Computed values

| compound | symmetry | system | functional | remark | result |
|---|---|---|---|---|---|
| C₁₄H₂₈N₂O₁₂Zn | P1̄, #2 | - | r²SCAN+rVV10 | - | me* (DOS) 9.7 m_0; effective density of states for electrons at T = 300 K 7.6e+20 cm⁻³; energy offset of the second conduction band from the first 1.15 eV; valence-band hole effective mass 5.7 m_0; density of states effective mass of holes 8.6 m_0; Nv at 300 K 6.3e+20 cm⁻³ |
| Cu₂GaInSe₂Te₂ | C2, #5 | p-type conduction | r²SCAN + spin-orbit coupling | The undoped crystal's own electrons and holes change the coefficient by 10 μV/K or more up to 10¹⁹ per cm³ at 600 K and up to 10¹⁹ at 900 K, and the second set's often at heavier doping and lower temperature too. Those values, of which some even have their sign reversed, hang on the gap, and on giving electrons and holes the same relaxation time. r2SCAN usually makes a gap too narrow. HSE06 gives these bands a gap of 0.84 eV | largest ratio of power factor to scattering time at 300 K 7.9 ×10¹⁰ W/(m K² s); largest ratio of power factor to scattering time at 600 K 28 ×10¹⁰ W/(m K² s); largest ratio of power factor to scattering time at 900 K 49 ×10¹⁰ W/(m K² s) |
| BaO₂₄P₆Zr₄ | R3̄, #148 | point defect Cl_O, 18f position, fractional coordinates 0.07, 0.22, 0.7, synthesis conditions most favouring the defect | r²SCAN with HSE06 band edges | - | formation energy in the +1 charge state with the Fermi level at the valence band maximum -2.17 eV; formation energy in the 0 charge state with the Fermi level at the valence band maximum 2.30 eV; formation energy in the -1 charge state with the Fermi level at the valence band maximum 6.16 eV |
| O₆SnTiZr | P4₂nm, #102 | - | r2SCAN | - | frequency of the highest polar LO mode 761 cm⁻¹ |
| Ga₂Mg₂N₄Sr | Cm, #8 | - | r2SCAN | - | position of the strongest infrared absorption band 463 cm⁻¹; IR intensity of the most intense mode 1323 km/mol; sum of infrared (IR) band intensities 8358 km/mol; frequency of the highest polar LO mode 737 cm⁻¹ |
| AcBr₂NaO | P4/nmm, #129 | - | r²SCAN+rVV10 | - | me* (DOS) 1.2 m_0; effective density of states for electrons at T = 300 K 3.3e+19 cm⁻³; energy offset of the second conduction band from the first 0.20 eV; valence-band hole effective mass 2.8 m_0; density of states effective mass of holes 4.4 m_0; Nv at 300 K 2.3e+20 cm⁻³ |
| Co₂Rh₇ | P3̄1m, #162 | - | r2SCAN | - | principal component of the electric field gradient at the cobalt site -0.50 ×10²¹ V/m²; quadrupole asymmetry parameter for cobalt 0.00; Co quadrupolar coupling constant CQ (absolute value) 5.11 MHz; max. NQR freq. (Co) 1.10 MHz |
| AlB₂Mg₂Ni₅ | P4/mbm, #127 | - | r2SCAN | - | partial DOS of Ni 3d states at EF per eV and Ni atom 0.61; partial DOS of Al 3p states at EF per eV and Al atom 0.29; partial DOS of B 2p states at EF per eV and B atom 0.42 |
| GeO₃Zr | P4mm, #99 | - | HSE06+BSE | - | optical reflectance for 589 nm light 18.71 %; index of refraction n for 589 nm light 2.525 |
| VPdPtAu | P4mm | - | r2SCAN | - | product of resistivity and electron mean free path along the least favourable axis 27.3 ×10⁻¹⁶ Ω m² |
| delta-Al₃Ni₂ | - | - | v2-sregTM | - | electronic density of states near the Fermi level (within about 0.4 eV) 0.296 states/eV per atom |
| diamond-cubic Ge | - | (Bi_Ge + Si_Ge) complex | r2SCAN | - | E_bind (isolated defects minus complex) for Bi_Ge• + Si_Ge× ⇌ (Bi_Ge–Si_Ge)• -0.03 eV |
| O₂Se | P2₁2₁2₁, #19 | conduction-band electrons | HSE06 + spin-orbit coupling | - | 300 K Seebeck coefficient when doped to 1e+18 carriers per cubic centimeter -660 uV/K; 300 K Seebeck coefficient when doped to 1e+19 carriers per cubic centimeter -463 uV/K; 300 K Seebeck coefficient when doped to 1e+20 carriers per cubic centimeter -272 uV/K; 300 K Seebeck coefficient when doped to 1e+21 carriers per cubic centimeter -113 uV/K |
| Ca3Rh2Bi3 | Cmcm | - | r²SCAN+rVV10 | - | principal component of the electric field gradient at the rhodium site 5.67 ×10²¹ V/m²; quadrupole asymmetry parameter for rhodium 0.06 |
| F₆Li₂Sn (001) surface | P4₂/mnm, #136 | 13.8 Å thick | HSE06 | - | γ_surf 0.22 J/m^2 |
| 4H-CSi | - | (C_Si + Fᵢ) complex | HSE06 | the host may rearrange around C_Si–F_i(0); C_Si–F_i can rearrange into a lower defect | E_bind (isolated defects minus complex) for neutral pair from neutral constituents 1.22 eV |
| Ca2ScSbO6 | P21/m | 121Sb Mössbauer spectrum | r2SCAN | - | Sb IS vs. InSb 8.17 mm/s; electric quadrupole interaction parameter eQV_zz for antimony -7.16 mm/s; principal component of the electric field gradient at the antimony site 16.3 ×10²¹ V/m²; quadrupole asymmetry parameter for antimony 0.13 |
| F₆SrZn₂ | C2/m, #12 | +1.2% (001) biaxial strain | vdW-DF-cx | - | strain energy 1.159 meV atom⁻¹; half-trace of the in-plane stress tensor (compression negative) 0.993 GPa |
| Pb2Zn2SeTe3 | P-4m2 | at 1.5 GPa | PBEsol | - | average volume per atom 32.3 Å³ per atom |
| Fe₄Ni₃O₂₄P₆ | P1̄, #2 | - | r²SCAN+U | - | elastic modulus c11 293 GPa; elastic modulus c12 80.8 GPa; elastic modulus c13 65.4 GPa; elastic modulus c22 208 GPa; elastic modulus c23 78.4 GPa; elastic modulus c33 159 GPa |
| Cr₈Cu₃NiS₁₆ | R3m, #160 | - | r2SCAN | - | E_f -0.89 eV/atom |
| Ag₃Br₂F₆Pu | C2/m, #12 | - | r²SCAN+U | - | distance to the convex hull 94 meV atom⁻¹; density 5.82 g/cm³ |
| CuInMnSe₃ | Cm, #8 | - | r²SCAN+rVV10 | - | splitting between the top valence band and the next same-spin band 0.09 eV |
| Ca3Cu3Zn | Cmcm | - | r2SCAN | - | Cu 3d PDOS per atom integrated over occupied states 9.9; centre of gravity of the occupied Cu 3d states with respect to the Fermi energy -3.08 eV; Zn 3d PDOS per atom integrated over occupied states 10; centre of gravity of the occupied Zn 3d states with respect to the Fermi energy -7.35 eV |
| NiPtSe₄ | P2/m, #10 | - | rVV10 | - | E_f -0.29 eV/atom |
| Au₂Ca₃Pt | Cmmm, #65 | - | r2SCAN | - | mean Ca Bader volume 13.3 Å³; mean Pt Bader volume 31.9 Å³; mean Au Bader volume 31.7 Å³ |
| Pbam Bi2Al4O9(010) on F-43m BN(110) | - | - | r²SCAN+rVV10 | - | separation work 0.32 J/m^2; minimum atom–atom distance between film and substrate 1.56 angstrom; interface dipole potential -1.97 eV |
| CaCr2F10 | C2 | - | r²SCAN+U | - | CBM effective mass 29.00 m_0 |
| AsNb₂Ni | P2₁/m, #11 | - | r2SCAN | - | electrical resistivity of a square nanowire 8 nm wide at 300 K (r2SCAN, with any SOC correction) 54.2 μΩ-cm; τ_Drude (300 K, r2SCAN, SOC-corrected where applicable) 9.3 fs; electrical resistivity due to phonon scattering at 77 K in the Ziman approximation, using r2SCAN with any correction for spin-orbit interaction 7.80 μΩ-cm; bare plasma frequency from the r2SCAN functional, after any correction for spin-orbit effects 3.19 eV; temperature coefficient of the phonon-limited resistivity at 300 K (r2SCAN, with any spin-orbit correction) 0.364 % per K; ratio of the largest to the smallest principal resistivity 1.93 |
| crystalline MoSc deposited on amorphous Al₂O₃ | - | - | r2SCAN | a learned potential made the glass; this method failed its lab check | effective workfunction Φ_eff 3.596 eV |
| C₅Ta₆ | C2/m, #12 | - | r2SCAN | - | mean Ta Bader volume 12.4 Å³; mean C Bader volume 11.4 Å³ |
| K₂MoO₂S₂ | C2/c, #15 | p-type conduction | r²SCAN + spin-orbit coupling | - | 600 K Seebeck coefficient when doped to 1e+18 carriers per cubic centimeter 711 uV/K; 600 K Seebeck coefficient when doped to 1e+19 carriers per cubic centimeter 513 uV/K; 600 K Seebeck coefficient when doped to 1e+20 carriers per cubic centimeter 314 uV/K; 600 K Seebeck coefficient when doped to 1e+21 carriers per cubic centimeter 116 uV/K |